First-principles data

1. silicon carbide (SiC) in P4₂/mnm: r2SCAN volume of the conventional unit cell 85.92 Å³, number of formula units Z 4, volume per atom 10.74 Å³
2. Zr₂GeSiO₈ in Imm2: rigid-ion Morse (force field) cell volume V 263.0 Å³, number of formula units Z 2, volume per atom 10.96 Å³
3. ZnScAsSe in R3m: PET-OMat-S (machine-learned potential) unit-cell volume (hexagonal axes) 316.6 Å³, number of atoms in the cell 12, volume per atom 26.39 Å³
4. Lu₂Ag intermetallic in I4/mmm: r2SCAN cell volume V 148.3 Å³, number of formula units Z 2
5. barium copper niobium oxide Ba₆Cu₂Nb₅O₂₁ in P2/m: r2SCAN cell volume (34 atoms) 468.9 Å³
6. lanthanum iridium silicide LaIrSi₃ in I4mm: PBE conventional cell volume 183.9 Å³, number of formula units Z 2
7. NbCo₄Al₅ intermetallic in P4/mmm: PBEsol unit cell volume 123.2 Å³, number of formula units Z 1, volume per atom 12.32 Å³
8. Nb2NiCo3 in P63/mmc: PBEsol unit-cell volume (12 atoms) 147.1 Å³, volume per atom 12.26 Å³
9. Ag₃Cd₂AsO₆ in C2/m: PBEsol cell volume (Z = 2) 334.6 Å³, volume per atom 13.94 Å³
10. In₂GaB₂Sb₅ in Imm2: MACE-MPA-0 (machine-learned potential) conventional cell volume 537.9 Å³, number of formula units Z 2, volume per atom 26.90 Å³
11. La₂Ir₂Al intermetallic in Immm: r2SCAN unit cell volume 223.8 Å³, number of atoms in the cell 10, volume per atom 22.38 Å³
12. SrMnPb₂ intermetallic in P4/nmm: PBEsol unit cell volume (Z = 2) 225.1 Å³, volume per atom 28.14 Å³
13. nickel oxide Ni₆O₇ in P-1: r2SCAN+U unit cell volume 248.0 Å³, number of atoms in the cell 26, volume per atom 9.540 Å³
14. RhCo in R-3m: PBE unit-cell volume (hexagonal axes, Z = 3) 76.89 Å³, volume per atom 12.82 Å³
15. CSi₉ in R3m: WC unit cell volume (hexagonal axes) 550.3 Å³, number of formula units Z 3
16. LuMo5 in P4/mmm: PET-OMat-S (machine-learned potential) volume of the conventional unit cell (Z = 1) 102.9 Å³
17. CuAl intermetallic in P-6m2: PET-OMAD-S (machine-learned potential) unit cell volume 26.43 Å³, number of formula units Z 1
18. LiBeAlF6 in P1: r2SCAN unit cell volume (Z = 1) 92.25 Å³
19. Ir₈Co intermetallic in I4/mmm: GFN1-xTB (tight binding) cell volume V (18 atoms) 263.0 Å³
20. InGa₄P₂As₃ in Imm2: PBEsol unit cell volume 451.3 Å³, number of formula units Z 2, volume per atom 22.57 Å³
21. SrGaBS₄ in P4/nbm: r2SCAN0 volume of the conventional unit cell 315.3 Å³, number of formula units Z 2
22. titanium palladium silicide TiPdSi in Pnma: r2SCAN unit cell volume 176.4 Å³, number of formula units Z 4, volume per atom 14.70 Å³
23. ThSi₂N₂ in P-3m1: r2SCAN+D4 unit cell volume (5 atoms) 82.85 Å³, volume per atom 16.57 Å³
24. scandium titanium indium nitride Sc₂TiInN in P4/mmm: PET-OMat-S (machine-learned potential) unit cell volume 84.26 Å³, number of formula units Z 1, volume per atom 16.85 Å³